First-principles data

DFT (r2SCAN) gives Au2 Ba1 F8 in No. 82 a formation energy relative to the convex hull of 0.0 meV atom⁻¹, a crystal binding energy relative to isolated atoms of 3.55 eV/atom, a crystallographic density D_x of 6.31 g/cm³ and a ΔE_f with SOC of -2.126 eV/atom.
DFT (r2SCAN) gives B2 K1 O6 Sr1 Y1 in No. 11 a formation energy relative to the convex hull of 0.0 meV atom⁻¹, a crystal binding energy relative to isolated atoms of 6.34 eV/atom and a crystallographic density D_x of 3.81 g/cm³.
DFT (r2SCAN) gives K3TlBe2F8 in P-3m1 a formation energy relative to the convex hull of 59 meV atom⁻¹, a crystal binding energy relative to isolated atoms of 4.47 eV/atom, a crystallographic density D_x of 3.52 g/cm³ and a ΔE_f with SOC of -3.078 eV/atom.
r²SCAN+U+rVV10 predicts that Ba1 Br8 Cs1 Fe2 in No. 1 has a formation energy relative to the convex hull of 66 meV atom⁻¹ and a crystallographic density D_x of 3.93 g/cm³.
DFT (r2SCAN) gives Mg1 Nd2 O6 Sn1 in No. 14 (remark: 4f levels left out) a formation energy relative to the convex hull of 0.0 meV atom⁻¹, a crystallographic density D_x of 6.92 g/cm³ and a ΔE_f with SOC of -3.029 eV/atom.
r²SCAN+U gives Tl3CdNi2F9 in P-3m1 a formation energy relative to the convex hull of 0.0 meV atom⁻¹, a crystallographic density D_x of 7.65 g/cm³ and a ΔE_f with SOC of -2.173 eV/atom.
DFT (r2SCAN) gives Fr2KPdF6 in I4/mmm a formation energy relative to the convex hull of 0.0 meV atom⁻¹, a crystallographic density D_x of 5.95 g/cm³ and a ΔE_f with SOC of -2.468 eV/atom.
DFT (r2SCAN) gives SrTiSi2O7 in C2 a formation energy relative to the convex hull of 59 meV atom⁻¹, a crystal binding energy relative to isolated atoms of 6.42 eV/atom and a crystallographic density D_x of 3.86 g/cm³.
r²SCAN+rVV10 gives ordered Cs1.5K0.5AuBi in No. 6 a formation energy relative to the convex hull of 9 meV atom⁻¹, a crystal binding energy relative to isolated atoms of 2.52 eV/atom, a crystallographic density D_x of 6.38 g/cm³ and a ΔE_f with SOC of -0.497 eV/atom.
r²SCAN+U+rVV10 predicts that Cl6 Cs2 Fe1 Rb1 in No. 225 has a formation energy relative to the convex hull of 24 meV atom⁻¹ and a crystallographic density D_x of 3.23 g/cm³.
DFT (r2SCAN) predicts that Cu2 Ge1 S3 Te1 Zn1 in No. 8 has a formation energy relative to the convex hull of 52 meV atom⁻¹, a crystal binding energy relative to isolated atoms of 3.47 eV/atom, a crystallographic density D_x of 4.96 g/cm³ and a ΔE_f with SOC of -0.438 eV/atom.
DFT (r2SCAN) predicts that Ca1 Cs3 F9 Sn2 in No. 164 has a formation energy relative to the convex hull of 95 meV atom⁻¹, a crystal binding energy relative to isolated atoms of 4.20 eV/atom, a crystallographic density D_x of 4.63 g/cm³ and a ΔE_f with SOC of -2.956 eV/atom.
r²SCAN+rVV10 predicts that BiCO3 in R-3m has a formation energy relative to the convex hull of 63 meV atom⁻¹, a crystal binding energy relative to isolated atoms of 5.11 eV/atom, a crystallographic density D_x of 6.72 g/cm³ and a ΔE_f with SOC of -1.295 eV/atom.
r²SCAN+rVV10 gives C14H13NO3S in No. 2 a formation energy relative to the convex hull of 215 meV atom⁻¹, a crystal binding energy relative to isolated atoms of 5.02 eV/atom and a crystallographic density D_x of 1.51 g/cm³.
DFT (r2SCAN) gives B2 Nb1 O6 Rb1 in No. 31 a formation energy relative to the convex hull of 0.0 meV atom⁻¹, a crystal binding energy relative to isolated atoms of 6.36 eV/atom and a crystallographic density D_x of 3.49 g/cm³.
r²SCAN+rVV10 predicts that C4H10Cu2I2N2 in No. 15 has a formation energy relative to the convex hull of 152 meV atom⁻¹, a crystal binding energy relative to isolated atoms of 3.93 eV/atom, a crystallographic density D_x of 3.39 g/cm³ and a ΔE_f with SOC of -0.177 eV/atom.
r²SCAN+U gives O9 V4 in No. 65 a formation energy relative to the convex hull of 77 meV atom⁻¹ and a crystallographic density D_x of 3.54 g/cm³. Measurements on O9 V4 (orthorhombic, Pnma) find a density of 3.77 g/cm³ (X-ray density).
DFT (r2SCAN) gives B3 F12 Sc1 in No. 176 a formation energy relative to the convex hull of 3 meV atom⁻¹, a crystal binding energy relative to isolated atoms of 5.38 eV/atom and a crystallographic density D_x of 2.86 g/cm³.
DFT (r2SCAN) predicts that CaTaO2N in I4/mcm has a formation energy relative to the convex hull of 42 meV atom⁻¹, a crystal binding energy relative to isolated atoms of 6.73 eV/atom, a crystallographic density D_x of 7.30 g/cm³ and a ΔE_f with SOC of -2.627 eV/atom.
r²SCAN+U predicts that Ac1 Co4 O8 in No. 12 (remark: One compound that might be among its lowest competing phases, Ac4Co6O19 (structure by analogy, space group I23, with 29 atoms in its primitive cell), went uncalculated, so the energy above the hull may be too low) has a formation energy relative to the convex hull of 36 meV atom⁻¹.
r²SCAN+U predicts that LiCr2TaO6 in R3 has a formation energy relative to the convex hull of 68 meV atom⁻¹, a crystallographic density D_x of 6.29 g/cm³ and a ΔE_f with SOC of -2.636 eV/atom.
r²SCAN+U predicts that CuRh2O6 in P42/mnm has a formation energy relative to the convex hull of 81 meV atom⁻¹ and a crystallographic density D_x of 6.62 g/cm³.
r²SCAN+rVV10 gives In3UPu2Te6 in C2/m a formation energy relative to the convex hull of 64 meV atom⁻¹, a crystal binding energy relative to isolated atoms of 3.91 eV/atom and a crystallographic density D_x of 7.32 g/cm³.
r²SCAN+U predicts that FrFeVF6 in Imma has a formation energy relative to the convex hull of 0.0 meV atom⁻¹, a crystallographic density D_x of 5.01 g/cm³ and a ΔE_f with SOC of -3.002 eV/atom.
DFT (r2SCAN) predicts that Eu2 In1 O7 Sb1 in No. 74 has a formation energy relative to the convex hull of 0.0 meV atom⁻¹, a crystal binding energy relative to isolated atoms of 5.13 eV/atom, a crystallographic density D_x of 7.42 g/cm³ and a ΔE_f with SOC of -2.479 eV/atom.
DFT (r2SCAN) gives F6 Li2 Sn1 in No. 136 a formation energy relative to the convex hull of 10 meV atom⁻¹, a crystal binding energy relative to isolated atoms of 4.28 eV/atom, a crystallographic density D_x of 4.07 g/cm³ and a ΔE_f with SOC of -2.978 eV/atom.
r²SCAN+U predicts that Cl6 Cs1 Np1 Sr1 in No. 163 has a formation energy relative to the convex hull of 54 meV atom⁻¹ and a crystallographic density D_x of 3.11 g/cm³.
r²SCAN+rVV10 gives Cl6 Er1 K1 Mg1 in No. 163 (remark: 4f levels left out) a formation energy relative to the convex hull of 14 meV atom⁻¹ and a crystallographic density D_x of 2.91 g/cm³.
r²SCAN+U predicts that GaCrMoO6 in P42nm has a formation energy relative to the convex hull of 45 meV atom⁻¹ and a crystallographic density D_x of 5.60 g/cm³.
DFT (r2SCAN) predicts that Cs2K3TlF6 in C2/m has a formation energy relative to the convex hull of 31 meV atom⁻¹, a crystal binding energy relative to isolated atoms of 3.64 eV/atom, a crystallographic density D_x of 4.43 g/cm³ and a ΔE_f with SOC of -2.686 eV/atom.
DFT (r2SCAN) predicts that Ba2BN2F in Pnma has a formation energy relative to the convex hull of 0.0 meV atom⁻¹, a crystal binding energy relative to isolated atoms of 5.42 eV/atom and a crystallographic density D_x of 4.71 g/cm³.
r²SCAN+rVV10 gives C8HCsN4O2 in No. 2 a formation energy relative to the convex hull of 283 meV atom⁻¹, a crystal binding energy relative to isolated atoms of 5.81 eV/atom and a crystallographic density D_x of 2.33 g/cm³.